{"compound": "tetragonal AuCu₅In₂", "space_group": "No. 139", "method": "DFT-r2SCAN", "formation energy [eV per atom]": 0.00}
{"compound": "Be2SiAs2Te", "space_group": "I-4m2", "method": "r2SCAN+rVV10", "formation energy [eV per atom]": -0.33}
{"compound": "trigonal HfSnPtTe₆", "space_group": "No. 156", "method": "r2SCAN+D3(BJ)", "formation energy [eV per atom]": -0.52}
{"compound": "tetragonal V₄Mo₃Ru", "space_group": "No. 123", "method": "DFT-PBEsol", "formation energy [eV per atom]": -0.18}